formula	space group	functional	result
CoPdPt2O6	Cmmm	r2SCAN+U shifted to the HSE06 gap	na(589 nm) 2.91; refractive index nb at 589 nm 2.97; refractive index along the c axis at 589 nm 3.18
Na2CoAuH6	P-3m1, trigonal	r2SCAN shifted to the HSE06 gap	ordinary index no at 589 nm (E ⊥ c) 2.00; refractive index along the c axis at 589 nm 2.79
Ga2SiTe	I-42d, tetragonal	r2SCAN+rVV10 shifted to the HSE06 gap	ordinary index no at 589 nm (E ⊥ c) 4.21; refractive index along the c axis at 589 nm 4.19
Mn2HfF8	C2/m, monoclinic	r2SCAN+U shifted to the HSE06 gap	principal index of refraction at λ = 589 nm with vibration direction 27° from c 1.53; refractive index nb at 589 nm 1.54; n (λ = 589 nm, E at 15° to a) 1.55
C10H10CuN4O6	P21/c	r2SCAN+rVV10 shifted to the HSE06 gap	n (λ = 589 nm, E at 50° to a) 1.53; refractive index nb at 589 nm 1.90; principal index of refraction at λ = 589 nm with vibration direction 37° from c 1.90
C3H6CdO6	C2/c, monoclinic	r2SCAN+rVV10 shifted to the HSE06 gap	n (λ = 589 nm, E at 15° to a) 1.53; refractive index nb at 589 nm 1.62; principal index of refraction at λ = 589 nm with vibration direction 40° from c 1.68
Na3LiTc2O6	C2/m, monoclinic	r2SCAN shifted to the HSE06 gap	RI (λ = 589 nm, ⊥ ab plane) 1.99; refractive index nb at 589 nm 2.23; na(589 nm) 2.24
La2MoO6	P21/c	r2SCAN shifted to the HSE06 gap	principal index of refraction at λ = 589 nm with vibration direction 15° from c 2.22; n (λ = 589 nm, E at 47° to a) 2.25; refractive index nb at 589 nm 2.29
C11H17CdCl2N3	P-1, triclinic	r2SCAN+rVV10 shifted to the HSE06 gap	principal index of refraction at λ = 589 nm with vibration direction 39° from c 1.62; n (λ = 589 nm, E at 12° to a) 1.77; 589 nm refractive index along an indicatrix axis inclined at 32° to b 1.89
TlPb2PuBr8	P2/m	r2SCAN+rVV10 shifted to the HSE06 gap	principal index of refraction at λ = 589 nm with vibration direction 11° from c 1.98; n (λ = 589 nm, E at 11° to a) 2.01; refractive index nb at 589 nm 2.02
Sr3BiAs	P2_1/c, monoclinic	r2SCAN shifted to the HSE06 gap + spin-orbit coupling	principal index of refraction at λ = 589 nm with vibration direction 11° from c 3.08; refractive index nb at 589 nm 3.37; n (λ = 589 nm, E at 21° to a) 3.60
InBr2Cl	C2, monoclinic	r2SCAN+rVV10 shifted to the HSE06 gap	principal index of refraction at λ = 589 nm with vibration direction 15° from c 1.97; n (λ = 589 nm, E at 33° to a) 2.00; refractive index nb at 589 nm 2.01
C8H20N22O6	P-1, triclinic	r2SCAN+rVV10 shifted to the HSE06 gap	n (λ = 589 nm, E at 24° to a) 1.64; principal index of refraction at λ = 589 nm with vibration direction 50° from c 1.74; 589 nm refractive index along an indicatrix axis inclined at 36° to b 2.03
Li2BaSrAsP	P3m1, trigonal	r2SCAN shifted to the HSE06 gap	ordinary index no at 589 nm (E ⊥ c) 3.16; refractive index along the c axis at 589 nm 3.56
CdCoCl4	C2/m, monoclinic	r2SCAN+U+rVV10 shifted to the HSE06 gap	n(589 nm) for E ⊥ bc 1.85; refractive index nb at 589 nm 1.90; refractive index along the c axis at 589 nm 1.91
LiBaBO3	P2_1/c, monoclinic	r2SCAN shifted to the HSE06 gap	n (λ = 589 nm, E at 27° to a) 1.70; refractive index nb at 589 nm 1.74; principal index of refraction at λ = 589 nm with vibration direction 55° from c 1.76